r²SCAN predicts that Sr2Ga2S5 (Pbca) (at 300 K) has a median mean free path of heat-carrying phonons of 37 nm, a κ-weighted median phonon speed of 2.4 km s⁻¹ and a median relaxation time of heat-carrying phonons of 13 ps.
r2SCAN+rVV10 gives BaSrZnS₃ (Pnma, orthorhombic) (600 K) a median mean free path of heat-carrying phonons of 13 nm, a κ-weighted median phonon speed of 2.4 km s⁻¹ and a median relaxation time of heat-carrying phonons of 5.5 ps.